Crystal & System & Method & Median free path (heat carriers) [nm] & Median speed (heat carriers) [km/s] & Median lifetime (heat carriers) [ps] \\
\hline
clinocervantite (antimony(III,V) oxide) & at a temperature of 300 K & r2SCAN & 74 & 3.0 & 22 \\